First-principles data

formula; space group; functional; remark; result
ordered Ga₀.₂₅Al₀.₇₅Sb; #215; r²SCAN + spin-orbit coupling; The undoped crystal's own electrons and holes change the coefficient by 10 μV/K or more up to 10¹⁸ per cm³ at 900 K, and the second set's often at heavier doping and lower temperature too. Those values hang on the gap, and on giving electrons and holes the same relaxation time. r2SCAN usually makes a gap too narrow. HSE06 gives these bands a gap of 0.90 eV; "intrinsic thermopower at 300 K -435 uV/K; intrinsic thermopower at 600 K -206 uV/K; intrinsic thermopower at 900 K -126 uV/K"
Sb2Se3; Fdd2; HSE06 + spin-orbit coupling; -; "S_c (undoped, 300 K) 76 uV/K; S_c (undoped, 600 K) 105 uV/K; S_c (undoped, 900 K) 100 uV/K"
SrAuScSe3; P21/m; HSE06 + spin-orbit coupling; -; "Seebeck coefficient along the maximum-conductivity direction at zero doping and T = 300 K 139 uV/K; Seebeck coefficient along the maximum-conductivity direction at zero doping and T = 600 K 117 uV/K; Seebeck coefficient along the maximum-conductivity direction at zero doping and T = 900 K 100 uV/K; undoped Seebeck coefficient along the second-best conducting direction at 300 K -573 uV/K; undoped Seebeck coefficient along the second-best conducting direction at 600 K -360 uV/K; undoped Seebeck coefficient along the second-best conducting direction at 900 K -290 uV/K"
Ca₃SbAs; #59; r²SCAN + spin-orbit coupling; The undoped crystal's own electrons and holes change the coefficient by 10 μV/K or more up to 10¹⁸ per cm³ at 900 K, and the second set's often at heavier doping and lower temperature too. Those values hang on the gap, and on giving electrons and holes the same relaxation time. r2SCAN usually makes a gap too narrow. HSE06 gives these bands a gap of 1.19 eV; "undoped thermopower at 600 K with ∇T along a -598 uV/K; undoped thermopower at 900 K with ∇T along a -372 uV/K; intrinsic Seebeck coefficient along the b axis at 600 K 691 uV/K; intrinsic Seebeck coefficient along the b axis at 900 K 492 uV/K; S_c (undoped, 600 K) -813 uV/K; S_c (undoped, 900 K) -683 uV/K"
BaAu2Te2; I41/amd; HSE06 + spin-orbit coupling; -; intrinsic thermopower at 900 K -340 uV/K
ordered HgSe₀.₂₅S₀.₇₅; #31; r²SCAN + spin-orbit coupling; The undoped crystal's own electrons and holes change the coefficient by 10 μV/K or more up to 10¹⁹ per cm³ at 300 K, up to 10²⁰ at 600 K and up to 10²⁰ at 900 K, and the second set's often at heavier doping and lower temperature too. Those values, of which some even have their sign reversed, hang on the overlap, and on giving electrons and holes the same relaxation time. r2SCAN can close a real gap; "undoped thermopower at 300 K with ∇T along a -53 uV/K; undoped thermopower at 600 K with ∇T along a -54 uV/K; undoped thermopower at 900 K with ∇T along a -54 uV/K; intrinsic Seebeck coefficient along the b axis at 300 K -56 uV/K; intrinsic Seebeck coefficient along the b axis at 600 K -56 uV/K; intrinsic Seebeck coefficient along the b axis at 900 K -55 uV/K"
CsAuTe; #51; r²SCAN + spin-orbit coupling; -; intrinsic thermopower at 900 K -434 uV/K
Y3Ag3SnS8; R-3m; r²SCAN + spin-orbit coupling; The undoped crystal's own electrons and holes change the coefficient by 10 μV/K or more up to 10¹⁹ per cm³ at 600 K and up to 10²⁰ at 900 K, and the second set's often at heavier doping and lower temperature too. Those values, of which some even have their sign reversed, hang on the gap, and on giving electrons and holes the same relaxation time. r2SCAN usually makes a gap too narrow. HSE06 gives these bands a gap of 1.05 eV; "undoped thermopower at 300 K with ∇T along a -288 uV/K; undoped thermopower at 600 K with ∇T along a -168 uV/K; undoped thermopower at 900 K with ∇T along a -131 uV/K; S_c (undoped, 300 K) 689 uV/K; S_c (undoped, 600 K) 500 uV/K; S_c (undoped, 900 K) 428 uV/K"
Cu2ZrTe2Se; C2/m; HSE06 + spin-orbit coupling; -; "S (undoped, third-best conducting axis, 600 K) -132 uV/K; S (undoped, third-best conducting axis, 900 K) -81 uV/K"
BaAg₂SiSeS₃; #1; HSE06 + spin-orbit coupling; -; intrinsic thermopower at 900 K -234 uV/K
Zr₂Pt₂AlSb; #122; r²SCAN + spin-orbit coupling; The undoped crystal's own electrons and holes change the coefficient by 10 μV/K or more up to 10¹⁸ per cm³ at 900 K, and the second set's often at heavier doping and lower temperature too. Those values hang on the gap, and on giving electrons and holes the same relaxation time. HSE06 gives these bands a gap of 1.33 eV; "undoped thermopower at 600 K with ∇T along a -219 uV/K; undoped thermopower at 900 K with ∇T along a -258 uV/K; S_c (undoped, 600 K) -448 uV/K; S_c (undoped, 900 K) -360 uV/K"
wurtzite AlSb; P63mc; HSE06 + spin-orbit coupling; -; "undoped thermopower at 900 K with ∇T along a -340 uV/K; S_c (undoped, 900 K) -215 uV/K"
ZrRhP; #62; r²SCAN + spin-orbit coupling; The undoped crystal's own electrons and holes change the coefficient by 10 μV/K or more up to 10²¹ per cm³ at 300 K, up to 10²¹ at 600 K and up to 10²¹ at 900 K, and the second set's often at heavier doping and lower temperature too. Those values, of which some even have their sign reversed, hang on the overlap, and on giving electrons and holes the same relaxation time. r2SCAN can close a real gap. HSE06 gives these bands no gap; "undoped thermopower at 300 K with ∇T along a 25 uV/K; undoped thermopower at 600 K with ∇T along a 9 uV/K; undoped thermopower at 900 K with ∇T along a 4 uV/K; intrinsic Seebeck coefficient along the b axis at 300 K 37 uV/K; intrinsic Seebeck coefficient along the b axis at 600 K 7 uV/K; intrinsic Seebeck coefficient along the b axis at 900 K -9 uV/K"
half-Heusler TmNiSb; -; HSE06; -; "intrinsic thermopower at 300 K 226 uV/K; intrinsic thermopower at 600 K 98 uV/K; intrinsic thermopower at 900 K 55 uV/K"
defect chalcopyrite ZnIn₂Te₄; -; HSE06 + spin-orbit coupling; -; "undoped thermopower at 900 K with ∇T along a -386 uV/K; S_c (undoped, 900 K) -95 uV/K"
AgIn2SbTe2; Cmc21; HSE06 + spin-orbit coupling; -; "S_c (undoped, 300 K) -240 uV/K; S_c (undoped, 600 K) -144 uV/K; S_c (undoped, 900 K) -102 uV/K"